Calculated properties

## TlCoCl3 in Pbca
r²SCAN+U results
Cl 3p-band center vs. VBM (occupied states): -1.89 eV

## C3H5N9 in P-1, +3% biaxial strain in the (001) plane
HSE06+D3 results
maximum distance from N to its first-shell neighbors: 1.438 Å
(001) out-of-plane strain: -2.629 %

## Ba3ScB9O18 in P6_3/m, hexagonal
DFT-r2SCAN results
modulus of elasticity in shear: 34.7 GPa
Young's modulus E: 87.6 GPa
Poisson ratio: 0.26
density: 3.83 g cm⁻³
bulk modulus under hydrostatic loading: 53.8 GPa
universal anisotropy: 2.0

## 1T-Li2MnO2
r²SCAN+U results
average on-site force constant of Li: 101 N/m
average on-site force constant of Mn: 128 N/m
average on-site force constant of O: 140 N/m

## HfCoPtIn in R3m, rhombohedral, Hg on the In site, 1 out of 8
PBEsol+DMFT results
maximum long-time d-shell magnetic moment in the paramagnetic phase: 1.237 μB
largest instantaneous d-electron local moment: 1.667 μB

## Q-phase NaNbO3
DFT-r2SCAN results
formation enthalpy: -2.74 eV atom⁻¹
expt.: NaNbO3 (Pbcm): formation enthalpy = -1315.9 kJ/mol, or -2.7277 eV/atom (298 K)

## Ba2AuIn3 in Cm, monoclinic
DFT-r2SCAN results
C11: 54.9 GPa
C12: 29.6 GPa
C13: 18.5 GPa
C22: 70.9 GPa
C23: 27.5 GPa
C33: 59.9 GPa

## Y4AsSe3 in I4/mmm, tetragonal
r²SCAN+rVV10 results
average volume per atom: 23.9 Å^3/atom

## Mg3Zn2Se5 in R-3m, rhombohedral
DFT-PBEsol results
lowest optical-branch frequency at the BZ center (negative for an imaginary mode): 44.73 cm-1

## Ba3Nb6Si4O26 in P-62m, holes
r²SCAN with spin–orbit coupling results
remark: The holes are so heavy that they may hop rather than move in bands, which the calculation assumes
maximum PF/τ at room temperature: 13 ×10¹⁰ W/(m K² s)
maximum PF/τ at 600 K: 13 ×10¹⁰ W/(m K² s)
maximum PF/τ at 900 K: 12 ×10¹⁰ W/(m K² s)

## Sc3Pd2Zn in P4/mmm
DFT-r2SCAN results
ε_2^inter(0.5 eV): 60
ε_2^inter(0.75 eV): 45
ε_2^inter(1 eV): 25
ε_2^inter(1.25 eV): 15
ε_2^inter(1.5 eV): 13
ε_2^inter(2 eV): 7.7

## CeThNi2Ge2 in P-3m1, trigonal
DFT-r2SCAN results
computed fundamental gap including spin–orbit effects: 0.00 eV